Calculated properties

Task: estimate the HSE06 on a learned potential's paths result for copper hopping between interstitial positions in Cu$_{2}$CdSiSe$_{2}$S$_{2}$ [C2, #5] (ion charge: 1, path: the easiest).
Answer: migration barrier E$_{m}$ 0.35 eV

Task: estimate the DFT-r2SCAN result for Cu$_{2}$HgGeSe$_{2}$Te$_{2}$ [Fmm2, #42] (under biaxial strain of -1.6% in the (010) plane).
Answer: longest Te–neighbour distance in the first coordination sphere 2.786 Å and strain perpendicular to the (010) plane 1.256 %

Task: estimate the r2SCAN+U result for MnV(PO4)2 [P1].
Answer: Mn 3d orbital occupancy per atom 5.0, Mn 3d-band center vs. VBM (occupied states) -3.52 eV, V 3d orbital occupancy per atom 3.0, V 3d-band center vs. VBM (occupied states) -3.77 eV, P 3p orbital occupancy per atom 1.0 and P 3p-band center vs. VBM (occupied states) -6.82 eV

Q: What does DFT-r2SCAN give for CsRhH4 [C2/c]?
A: The electric field gradient V$_{zz}$ at Cs is 8.08 ×10²¹ V/m², the quadrupole asymmetry parameter for cesium is 0.97, the abs(C$_{Q}$) for Cs is 0.670 MHz, the max. NQR freq. (Cs) is 0.129 MHz, the electric field gradient V$_{zz}$ at Rh is -8.83 ×10²¹ V/m² and the quadrupole asymmetry parameter for rhodium is 0.28.

Task: estimate the TM result for PdS2 [Pnnm] (+3.6% biaxial strain in the (100) plane).
Answer: D(E) averaged from about 0.2 eV below to about 0.2 eV above E$_{F}$ 0.592 states/eV per atom, strain-induced change in total energy 15.01 meV atom⁻¹ and average in-plane stress (tensile positive) 3.742 GPa

Task: estimate the DFT-r2SCAN result for the (001) face of LaSeO$_{3}$F [P2$_{1}$/m, #11] (d$_{slab}$ = 6.7 Å).
Answer: surface electron affinity (EA) 1.4 eV

Task: estimate the DFT-r2SCAN result for LaAsS [Pnma, #62].
Answer: magnetization M 0.0 μB/atom

Task: estimate the r2SCAN+rVV10 result for Bi2SiSe5 [P21/c].
Answer: ΔH$_{f}$ -0.4 eV atom⁻¹

Task: estimate the r2SCAN+U result for olivine-type CaMnGeO$_{4}$.
Answer: bulk modulus 104 GPa

Q: What does DFT-r2SCAN give for Zr$_{4}$GeC$_{2}$Bi [P-6m2, #187]?
A: The average Zr Bader charge is 1.64 e, the average Ge Bader charge is -1.20 e, the average C Bader charge is -2.21 e and the average Bi Bader charge is -0.92 e.

Q: What does r2SCAN+rVV10 give for Y$_{6}$InGe$_{2}$Te$_{3}$ [C2/m, #12]?
A: The N(E$_{F}$) with SOC is 0.30 per eV per atom.

Q: What does DFT-r2SCAN give for a Ni$_{2}$Si/GaAs (110) Schottky contact?
A: The interfacial energy γ is 1.48 J/m2.

Task: estimate the PBE0 result for smithsonite (ZnCO3) [R-3c].
Answer: calculated band-gap energy 6.6 eV

Task: estimate the DFT-r2SCAN result for LaCuMg$_{2}$Se$_{4}$ [Cmcm, #63].
Answer: E_above_hull 48 meV atom⁻¹, cohesive energy (E$_{coh}$) 4.13 eV atom⁻¹ and calculated density 5.32 g/cm3

Q: What does r2SCAN with HSE06's shift give for glassy Sb$_{58}$Se$_{29}$Te$_{13}$ (remark: a learned potential made the glass)?
A: The n at 1550 nm is 4.867.

Q: What does DFT-HSE06 give for KCoHfSe$_{3}$ [P2$_{1}$/m, #11]?
A: The calculated direct band gap is 1.26 eV and the calculated band gap with SOC is 1.16 eV.

Task: estimate the rSCAN result for the (010) surface of NaLiTe [Pnma] (11.4 Å film).
Answer: surface electron affinity (EA) 2.4 eV

Q: What does DFT-r2SCAN give for Ti5Si3 on BP(001)?
A: The interfacial energy γ is 1.23 J/m2.

Q: What does DFT-r2SCAN give for the (211) face of Ta$_{3}$Al$_{2}$C [P4$_{1}$32, #213]?
A: The surface energy σ is 2.7 J/m2.

Q: What does r2SCAN shifted to the HSE06 gap give for half-Heusler FeTiTe?
A: The static refractive index n(0) is 3.94, the high-frequency relative permittivity is 15.5, the n(589 nm) is 4.69, the direct absorption onset at α = 1 μm⁻¹ is 2.64 eV, the calculated energy difference ΔE (absorption onset minus band gap) is 0.61 eV and the direct absorption onset at α = 10 μm⁻¹ is 2.86 eV.

Task: estimate the r2SCAN on a learned potential's paths result for lanthanum vacancy migration in La$_{5}$Nb$_{2}$O$_{12}$ [C2/m, #12] (ion charge: 3, path: the easiest).
Answer: migration barrier E$_{m}$ 2.54 eV

Task: estimate the DFT-r2SCAN result for LiCa$_{2}$SiN$_{3}$ [P2$_{1}$/c, #14] (300 K).
Answer: lattice thermal conductivity (κ$_{l}$) along [100] 2.6 W/mK, κ$_{lat}$ (b axis) 3.3 W/mK and c-axis lattice thermal conductivity 4.5 W/mK

Task: estimate the r2SCAN+rVV10 result for the (001) surface of MnCO3 [P2/c] (11.6 Å film) (remark: not the ground state).
Answer: surface electron affinity (EA) 2.6 eV

Q: What does DFT-HSE06 give for Sn in place of Si at the interface of CoSi2(001) on Si(001), sevenfold (1.69×10¹⁴ per cm²) (remark: a lone dopant may differ; an idealized interface; the same calculation in r2SCAN failed its lab check)?
A: The ΔΦ$_{Bn}$ (doped − undoped) is 0.00 eV.

Q: What does r2SCAN+rVV10 give for C$_{6}$H$_{4}$CaN$_{2}$O$_{5}$ [P2$_{1}$/c, #14]?
A: The average Ca Bader charge is 1.67 e, the average C Bader charge is 0.98 e, the average O Bader charge is -1.29 e, the average N Bader charge is -1.30 e and the average H Bader charge is 0.38 e.

Q: What does r2SCAN with HSE06 band edges give for the point defect Mg$_{Cu}$ in Cu$_{2}$BeSnSe$_{4}$ [I-4, #82] (2a site (0, 0, 0), most favorable growth conditions for the defect)?
A: The formation energy in the +1 charge state with the Fermi level at the valence band maximum is -0.08 eV and the formation energy in the 0 charge state with the Fermi level at the valence band maximum is 1.10 eV.

Task: estimate the r2SCAN+rVV10 result for LiTa$_{4}$C$_{14}$S$_{8}$ [P3, #143].
Answer: barrier height for layer gliding 0.11 meV/Å² and interlayer slip barrier (harder-to-shear interface if there are two) 0.11 meV/Å²

Q: What does r2SCAN + spin-orbit coupling give for electrons in Sn5Se7 [C2/m] (remark: The undoped crystal's own electrons and holes change the coefficient by 10 μV/K or more up to 10²¹ per cm³ at 300 K, up to 10²¹ at 600 K and up to 10²¹ at 900 K, and the second set's often at heavier doping and lower temperature too. Those values, of which some even have their sign reversed, hang on the overlap, and on giving electrons and holes the same relaxation time. r2SCAN can close a real gap. HSE06 gives these bands no gap)?
A: The Seebeck coefficient at 600 K and a carrier concentration of 1e+18 cm⁻³ is 0 uV/K, the Seebeck coefficient at 600 K and a carrier concentration of 1e+20 cm⁻³ is -5 uV/K and the Seebeck coefficient at 600 K and a carrier concentration of 1e+21 cm⁻³ is -29 uV/K.

Task: estimate the DFT-r2SCAN result for Mg$_{2}$In$_{6}$Bi [C2/m, #12].
Answer: average Mg Bader charge 1.38 e, average In Bader charge -0.32 e and average Bi Bader charge -0.82 e

Task: estimate the HSE06 + spin-orbit coupling result for free holes in Cs$_{3}$HSe$_{2}$O$_{8}$ phase III (remark: The holes are so heavy that they may hop rather than move in bands, which the calculation assumes).
Answer: (PF/τ)_max (300 K) 7.2 ×10¹⁰ W/(m K² s), (PF/τ)_max (600 K) 7.0 ×10¹⁰ W/(m K² s) and (PF/τ)_max (900 K) 6.4 ×10¹⁰ W/(m K² s)

Q: What does DFT-r2SCAN give for BeB$_{4}$ [I4/m, #87]?
A: The intermediate-to-maximum principal plasma frequency ratio is 0.94, the total solar absorptance of a smooth, flat surface is 11 %, the visible light transmission (VLT) at 10 nm film thickness is 10 %, the −ε′/ε″ (350 nm) is 1.44, the reflectivity R(λ = 350 nm) is 77 % and the difference in reflectivity between polarization directions at a wavelength of 350 nm is 9 points.

Q: What does DFT-r2SCAN give for Sr3LaCu2O8 [Amm2]?
A: The plasma frequency ω$_{p}$ is 3.45 eV, the r.m.s. Fermi speed is 5.96 ×10⁵ m/s, the resistivity–mean free path product (ρλ) is 25.2 ×10⁻¹⁶ Ω m², the min. plasma freq. is 0.86 eV, the highest plasma frequency ω$_{p}$ in any direction is 4.25 eV and the product of resistivity and electron mean free path along the most favourable axis is 16.7 ×10⁻¹⁶ Ω m².